DFT results

Task: estimate the HSE06 result for the HoRbSe2(10-11) surface in R-3m, No. 166 (top layer half a layer of Rb, then Se, from the bulk band edges) (remark: 4f levels left out).
Answer: surface ionization energy 4.64 eV

Task: estimate the r2SCAN+rVV10 result for CeBaNa2Se4 in P2/m, No. 10.
Answer: calculated band gap 0.79 eV

Q: What does r²SCAN give for scheelite-type WBaO4 in I4_1/a, No. 88?
A: The field gradient Vzz (O) is 1.79 ×10²¹ V/m², the field gradient's asymmetry (O) is 0.37, the quadrupole coupling size (O) is 1.11 MHz and the highest NQR line (O) is 0.324 MHz.

Task: estimate the r²SCAN result for Sn2Ag2Ba in I4/mmm, No. 139.
Answer: density 7.25 g/cm³
Experiment gives it a density of 7.47 g/cm³ (ThCr2Si2 type, X-ray density, X-ray diffraction).

Q: What does r²SCAN give for Y3Ga2 in P4/mbm?
A: The width of hyperbolic range is 0.00 eV and the mean interband ε2 from 800 to 2500 nm is 38.

Task: estimate the r²SCAN result for Ga5P3Sb2 in R3m, No. 160 (+3% isotropic strain within the (11-20) plane).
Answer: strain normal to the (11-20) plane -1.447 %

Q: What does r²SCAN give for CuMnAs in P4/nmm (-2% biaxial strain in the (001) plane) (remark: not the ground state; doubtful: it relaxed to a cell whose proportions differ from the given one's by over 8%)?
A: The lowest optical phonon at the zone centre (negative if imaginary) is 67.35 cm⁻¹.

Task: estimate the r2SCAN+U result for Ni2La3SrO8 in Amm2, No. 38 (remark: has imaginary modes).
Answer: most imaginary phonon frequency -24 cm-1, highest phonon frequency 695 cm-1 and highest longitudinal phonon frequency at gamma 689 cm-1

Task: estimate the HSE06 result for the point defect Te_Sb in CuSrSbOSe2 in P2_1/m, No. 11 (remark: further charges may be stable).
Answer: transition level above valence band (+1/-1) 1.01 eV, transition level below conduction band (+1/-1) 0.85 eV, transition level above valence band (-1/-3) 1.49 eV and transition level below conduction band (-1/-3) 0.37 eV

Q: What does r²SCAN give for Hf4SiN3 in P6_3/mmc, No. 194?
A: The shear modulus is 121 GPa and the Young's modulus is 308 GPa.

Task: estimate the r2SCAN+SOC result for Sn2SrRb2S4 in C2/m, No. 12.
Answer: r2SCAN gap with the coupling 1.10 eV

Task: estimate the r²SCAN result for ZnTlCsF4 in P2_1/m, No. 11.
Answer: calculated least direct gap 4.05 eV and calculated band gap with spin-orbit coupling 3.84 eV